Computed values

When GeOHCl (Pmm2, orthorhombic) is calculated with BLYP, the unit cell volume (Z = 1) is 68.58 Å³.
We ran rev-vdW-DF2 on Al₄Te₄BrClI₂ (P1, triclinic) and found that its unit cell volume is 418.4 Å³, its number of atoms in the cell is 12 and its volume per atom is 34.87 Å³.